Computed values

r2SCAN meta-GGA predicts that LiNbO2 (space group R3m, rhombohedral) (remark: signs depend on the cell's orientation) has a piezoelectric tensor component e15 of -0.87 C/m², a piezoelectric tensor component e22 of -0.35 C/m², a piezoelectric tensor component e31 of -0.26 C/m² and a piezoelectric tensor component e33 of 0.03 C/m².

r²SCAN+rVV10 and r²SCAN gives Sr4BiSbO (space group I4mm, tetragonal) (remark: signs depend on the cell's orientation) a piezoelectric tensor component e15 of 0.01 C/m², a piezoelectric tensor component e31 of -0.07 C/m² and a piezoelectric tensor component e33 of 1.18 C/m².

r²SCAN+rVV10 and r²SCAN predicts that Ag3SbSe2S2 (space group C2, monoclinic) (remark: signs depend on the cell's orientation) has a piezoelectric tensor component e34 of 0.03 C/m² and a piezoelectric tensor component e36 of -0.16 C/m².

r2SCAN meta-GGA predicts that ScTaIr2Sb2 (space group Pmn21, orthorhombic) (remark: signs depend on the cell's orientation) has a piezoelectric tensor component e15 of 0.32 C/m², a piezoelectric tensor component e24 of -0.31 C/m², a piezoelectric tensor component e31 of 0.37 C/m², a piezoelectric tensor component e32 of -0.27 C/m² and a piezoelectric tensor component e33 of 0.08 C/m².